Computed values

1. tetragonal Rb2KMg2F7 (I4/mmm): DFT-r2SCAN conduction-band effective mass parallel to the ab plane 0.54 m_0, c-axis electron effective mass 0.78 m_0
2. monoclinic Sr2Ac3PaN6 (C2/m): DFT-r2SCAN electron effective mass at 15° from the a axis 0.46 m_0, conduction-band effective mass at 15° from the normal to the (001) plane 0.59 m_0, electron mass parallel to the b-axis 2.6 m_0
3. Zn2VO4 (P4122): r2SCAN+U conduction-band effective mass parallel to the ab plane 26 m_0, c-axis electron effective mass 38 m_0
4. SrRu(PO4)2 (C2/m): DFT-r2SCAN a-axis electron effective mass 4.6 m_0, electron mass parallel to the b-axis 10 m_0
5. monoclinic Ag2Hf(BO3)2 (C2/m): DFT-r2SCAN effective mass m_n* for electrons 7° away from the c axis 0.40 m_0, electron mass parallel to the b-axis 0.41 m_0, m_e* at 7° from the (100) plane normal 0.53 m_0
6. monoclinic BaBr2·2H2O (C2/c): DFT-r2SCAN effective mass m_n* for electrons 2° away from the c axis 0.34 m_0, electron mass parallel to the b-axis 0.35 m_0, m_e* at 2° from the (100) plane normal 0.39 m_0
7. monoclinic GaRhSe3 (P21/m): r2SCAN+rVV10 electron effective mass along a direction 25° from [101] 0.58 m_0, m_e* along [10−1] 0.94 m_0, electron mass parallel to the b-axis 1.0 m_0
8. monoclinic TaOI2Cl (C2/m): r2SCAN+rVV10 conduction-band effective mass at 4° from the normal to the (001) plane 2.1 m_0, electron mass parallel to the b-axis 4.6 m_0, electron effective mass at 4° from the a axis 6.9 m_0